Ca2RuPtSn4 (Amm2) was studied in DFT (r2SCAN), where its unit cell volume equals 360.2 Å³ and its number of formula units Z equals 2. NbPb2CGe2 (I-4m2) was studied in SevenNet-0 (machine-learned potential), where its volume of the conventional unit cell (12 atoms) equals 294.3 Å³ and its volume per atom equals 24.52 Å³. Within DFT (r2SCAN), HfTi3N4 (Cmmm) is found to have a volume of the unit cell of 161.1 Å³ and a number of formula units Z of 2. Within rev-vdW-DF2, HfPtSn (F-43m) is found to have a unit cell volume (Z = 4) of 255.5 Å³. C11H7Cl3N2O (P-1) was studied in r²SCAN+rVV10, where its unit-cell volume equals 564.0 Å³ and its number of formula units Z equals 2. microcline (KAlSi3O8) was studied in r²SCAN0, where its cell volume equals 358.5 Å³ and its number of formula units Z equals 2. Zr3TiV2C6 (P3m1) was studied in r²SCAN+SOC, where its cell volume V equals 134.0 Å³, its number of atoms in the cell equals 12 and its volume per atom equals 11.17 Å³. Within DFT (r2SCAN), LaPdPt4 (P-6m2) is found to have a unit cell volume of 111.5 Å³ and a number of formula units Z of 1. Within r²SCAN+rVV10, V2MoO8 (Cmm2) is found to have a unit cell volume of 283.1 Å³ and a number of formula units Z of 2. Within MACE-MPA-0 (machine-learned potential), 2H delafossite CuGaO2 is found to have a conventional cell volume of 91.81 Å³ and a number of formula units Z of 2. Within DFT (r2SCAN), PtCu2 (I4/mmm) is found to have a volume of the unit cell of 76.50 Å³ and a number of atoms in the cell of 6. ScLiSSe (R3m) was studied in LAK, where its unit-cell volume (hexagonal axes) equals 261.1 Å³ and its number of formula units Z equals 3. SrCaZn (Pnma) was studied in DFT (r2SCAN), where its cell volume (12 atoms) equals 439.9 Å³. InSi (Cmcm) was studied in DFT (PBEsol), where its unit cell volume equals 168.2 Å³ and its number of atoms in the cell equals 8. Ba3Sb2O8 (R-3m) was studied in DFT (r2SCAN), where its unit cell volume (hexagonal axes) equals 684.5 Å³ and its number of formula units Z equals 3. Within DFT (r2SCAN), ScNi4Si3 (P63/mmc) is found to have a unit cell volume of 194.7 Å³, a number of atoms in the cell of 16 and a volume per atom of 12.17 Å³. Within DFT (r2SCAN), RhGa3 (P42/mnm) is found to have a unit-cell volume of 276.5 Å³, a number of formula units Z of 4 and a volume per atom of 17.28 Å³. Within DFT (LDA), Ge3P4 (P-43m) is found to have a unit cell volume (7 atoms) of 134.6 Å³. Within DFT (PBEsol), KLuIrO4 (I4mm) is found to have a cell volume V (Z = 2) of 177.3 Å³. Within PET-OMat-S (machine-learned potential), ZrMoN2 (P-6m2) is found to have a unit cell volume (Z = 1) of 43.78 Å³ and a volume per atom of 10.95 Å³. Within GFN1-xTB (tight binding), Cu7Au (P-6m2) is found to have a unit-cell volume of 116.5 Å³ and a number of formula units Z of 1. Within MACE-MPA-0 (machine-learned potential), Nb3Ta2Mo4 (P-3m1) is found to have a conventional cell volume of 153.0 Å³ and a number of atoms in the cell of 9. Th4C3 (Pm-3m) was studied in DFT (r2SCAN), where its unit-cell volume equals 150.4 Å³, its number of atoms in the cell equals 7 and its volume per atom equals 21.49 Å³. Within PET-OMAD-S+D3(BJ) (machine-learned potential), Ag2Ga2TeSe3 (C2) is found to have a volume of the unit cell of 395.5 Å³ and a number of atoms in the cell of 16. Within DFT (PBEsol), hexagonal BaCl2 is found to have a conventional cell volume (Z = 3) of 254.3 Å³. CoAl3 (P63/mmc) was studied in DFT (LDA), where its unit cell volume equals 107.3 Å³ and its number of atoms in the cell equals 8. Within DFT (r2SCAN), enargite-type Cu3PS4 is found to have a volume of the conventional unit cell (16 atoms) of 274.3 Å³. Within DFT (r2SCAN), BaPd3Tl2 (P6mm) is found to have a cell volume V of 137.0 Å³, a number of atoms in the cell of 6 and a volume per atom of 22.83 Å³. InGaAsSb (Pmm2) was studied in DFT (PBEsol), where its volume of the conventional unit cell equals 113.6 Å³, its number of formula units Z equals 1 and its volume per atom equals 28.39 Å³. Within DFT (r2SCAN), Zr3Pb2N2 (R-3m) is found to have a conventional cell volume (hexagonal axes) of 399.0 Å³, a number of formula units Z of 3 and a volume per atom of 19.00 Å³. Nb2O5 (C2) was studied in DFT (r2SCAN), where its unit cell volume equals 963.2 Å³, its number of formula units Z equals 10 and its volume per atom equals 13.76 Å³. Within MACE-MPA-0 (machine-learned potential), ScGaAl2O6 (Cm) is found to have a unit cell volume of 219.8 Å³ and a number of formula units Z of 2.